Calculated properties

formula; symmetry; functional; result
Fe3Ge; Pm-3m; DFT (LDA); "conventional cell volume 44.72 Å³; number of atoms in the cell 4; volume per atom 11.18 Å³"
orthorhombic TiNbAl; Pnma; DFT-r2SCAN; "conventional cell volume (12 atoms) 202.9 Å³; volume per atom 16.91 Å³"